| formula | space group | system | method | result |
|---|---|---|---|---|
| IGZO | P2/m | defect pair of a Zn-on-Ga antisite defect and the O vacancy, atomically ordered alloy | DFT-HSE06 | (+/-) charge transition level above the VBM 2.93 eV; (+/-) charge transition level below the CBM 0.05 eV |
| Ag2In2S3Se | C2 | - | HSE06 + SOC | 900 K thermoelectric power (TEP) without doping -550 μV/K |